First-principles data

r2SCAN+U predicts that MnSiO3 (C2/c) has a shear modulus of 46 GPa and a Young's modulus of 119 GPa. r2SCAN predicts that Hf2Ni3Rh3 (Pmmm) has a shear modulus of 107 GPa, a Young's modulus of 274 GPa, a Poisson ratio of 0.28, a mass per unit volume of 12.5 g/cc, a K of 212 GPa and a universal anisotropy index (5G_V/G<sub>R</sub> + K<sub>V</sub>/K<sub>R</sub> − 6) of 0.44. r2SCAN gives SrPt2Al2 (I4/mmm) a shear modulus of 34 GPa and a Young's modulus of 90 GPa. r2SCAN predicts that ZnY<sub>2</sub>Ge (P2<sub>1</sub>/m, #11) has a shear modulus of 48.3 GPa, a Young's modulus of 119 GPa, a Poisson ratio of 0.23, a mass per unit volume of 5.62 g/cc, a K of 74.1 GPa and a universal anisotropy index (5G_V/G<sub>R</sub> + K<sub>V</sub>/K<sub>R</sub> − 6) of 0.46. PBEsol gives 2H delafossite AlCuO<sub>2</sub> a shear modulus of 83 GPa and a Young's modulus of 217 GPa. r2SCAN+rVV10 predicts that MnLaSb<sub>2</sub> (P4/nmm, #129) has a shear modulus of 41.5 GPa, a Young's modulus of 103 GPa, a Poisson ratio of 0.24, a mass per unit volume of 6.89 g/cc, a K of 65.6 GPa and a universal anisotropy index (5G_V/G<sub>R</sub> + K<sub>V</sub>/K<sub>R</sub> − 6) of 0.15. r2SCAN predicts that Ni<sub>4</sub>ScP<sub>2</sub> (P4<sub>2</sub>/mnm, #136) has a shear modulus of 80.7 GPa, a Young's modulus of 213 GPa, a Poisson ratio of 0.32, a mass per unit volume of 6.75 g/cc, a K of 193 GPa and a universal anisotropy index (5G_V/G<sub>R</sub> + K<sub>V</sub>/K<sub>R</sub> − 6) of 0.20. r2SCAN gives RuFeMnAs (F-43m, #216) a shear modulus of 67.1 GPa, a Young's modulus of 179 GPa, a Poisson ratio of 0.33, a mass per unit volume of 9.26 g/cc, a K of 175 GPa and a universal anisotropy index (5G_V/G<sub>R</sub> + K<sub>V</sub>/K<sub>R</sub> − 6) of 0.30.